{"formula": "KMgNiF6", "sg": "Imma", "xc": "PBE+U", "unit cell volume [Å³]": 535.7, "number of formula units Z": 4}